With hybrid DFT (HSE06), we obtain for lead monosulfide (PbS) in #62 a calculated band gap of 1.69 eV. Experimentally, PbS (rock salt) has a band gap of 0.4 eV (end member of PbS-SrS alloy series).

Calculations on IrGa2 in Cmcm with DFT (r2SCAN) yield a Re(ε) at 633 nm of 11 and an imaginary permittivity ε″ at 633 nm of 12.

With hybrid DFT (HSE06), we obtain for half-Heusler SnAuSc a high-frequency dielectric constant ε$_∞$ of 17.1, a refr. index of 4.14, a birefringence δ of 0.000, a below-gap reflectance of 0.373 and an electronic polarizability α$_e$ of 13.6 Å³ per formula unit.

Calculations on Ga$_2$Ta$_4$N in #55 with DFT (r2SCAN) yield an average volume per atom of 15.4 A^3/atom.